Computed values

formula  space group  theory  remark  result
cubic perovskite rubidium zinc fluoride  -  DFT (PBE)  -  unit cell volume 73.45 Å³; number of formula units Z 1
MnFe6Ga  Fm-3m  r2SCAN meta-GGA  -  unit cell volume 383.0 Å³; number of formula units Z 4
TlSbTi2O6  Amm2  MACE-MPA-0 (machine-learned potential)  -  volume of the unit cell 267.9 Å³; number of atoms in the cell 20
cubic perovskite lead metastannate  -  DFT-LDA  -  conventional cell volume (5 atoms) 65.84 Å³
Zn2SnS4  P-42m  revTPSS  -  cell volume V (7 atoms) 152.6 Å³; volume per atom 21.80 Å³
MgZnO2  Pmmn  DFT-LDA  -  volume of the conventional unit cell (16 atoms) 150.2 Å³
Mo2Co2Al  Immm  vdW-DF3-opt1  -  cell volume 131.8 Å³; number of formula units Z 2
Hf3Au4  I4/mmm  r2SCAN meta-GGA  -  unit cell volume (Z = 2) 264.2 Å³
Ba2NiCl6  Fm-3m  DFT (PBE)  -  unit-cell volume (Z = 4) 907.6 Å³; volume per atom 25.21 Å³
KLi2As  Pmmn  DFT (PBE)  -  cell volume V 190.1 Å³; number of formula units Z 2
VNi2Al  Fm-3m  PET-OMat-S (machine-learned potential)  -  volume of the unit cell 193.6 Å³; number of formula units Z 4
CuAlSSe  Cc  DFT (PBEsol)  -  cell volume (Z = 4) 315.5 Å³; volume per atom 19.72 Å³
B2 cobalt aluminide  Pm-3m  DFT (PBE)  -  volume of the unit cell 23.20 Å³; number of formula units Z 1; volume per atom 11.60 Å³
YPtNbO6  P-31c  r2SCAN meta-GGA  -  conventional cell volume 229.7 Å³; number of formula units Z 2
K2ScInO4  P2/m  r2SCAN meta-GGA  -  volume of the conventional unit cell (Z = 1) 112.7 Å³
KLaMn2Ge2  P4/nmm  r2SCAN meta-GGA  -  unit cell volume 292.8 Å³; number of atoms in the cell 12; volume per atom 24.40 Å³
Cs2AgYF6  Fm-3m  r2SCAN+rVV10  -  unit cell volume (40 atoms) 768.4 Å³
Sr2GaNbO6  I4/m  r2SCAN meta-GGA  -  cell volume (20 atoms) 245.2 Å³; volume per atom 12.26 Å³
CsScTe2  P63/mmc  r2SCAN+rVV10  -  conventional cell volume 282.8 Å³; number of atoms in the cell 8
pyrite-type PtBi2  Pa-3  rev-vdW-DF2  -  unit cell volume 324.5 Å³; number of formula units Z 4
NbMoSSe3  Pmm2  r2SCAN+rVV10  -  unit cell volume 249.4 Å³; number of atoms in the cell 12
NbFeAs  P-62m  DFT-LDA  not the ground state  unit-cell volume (9 atoms) 120.6 Å³
La2W  I4/mmm  HSE06 hybrid DFT  -  unit-cell volume (Z = 2) 181.9 Å³; volume per atom 30.32 Å³
Hf2ZrC3  I4/mmm  r2SCAN meta-GGA  -  cell volume V 152.2 Å³; number of atoms in the cell 12
Rh2Si2Se  P21  r2SCAN+rVV10  -  unit cell volume (80 atoms) 1415 Å³
Pb5STe4  R3m  HSE06 hybrid DFT  -  cell volume V (hexagonal axes) 1311 Å³; number of formula units Z 3
LaPd4Au2  I4/mmm  r2SCAN meta-GGA  -  volume of the unit cell 255.6 Å³; number of atoms in the cell 14
Cs2FeO(PO4)  C2221  r2SCAN+U  -  cell volume (36 atoms) 732.2 Å³
Cu3Te2  P21/m  r2SCAN meta-GGA  -  volume of the conventional unit cell 198.5 Å³; number of formula units Z 2
KBiGe2O6  I-42m  r2SCAN meta-GGA  -  conventional cell volume (20 atoms) 218.0 Å³
VMo7  P4/mmm  HISS+SOC  -  cell volume (Z = 1) 120.3 Å³
lutetium borate  P63/mmc  r2SCAN meta-GGA  -  volume of the unit cell 141.5 Å³; number of formula units Z 2